| crystal | space group | functional | unit cell volume (48 atoms) [Å³] |
|---|---|---|---|
| ScAg3Hg2 | C2/m | DFT-r2SCAN | 923.5 |